First-principles data

r²SCAN+rVV10 run on ZrSiTe in P4/nmm finished: absorption of a small sphere in water (400 to 700 nm) = 10 μm²/μm³, absorption of a small sphere in water (700 to 1350 nm) = 8.0 μm²/μm³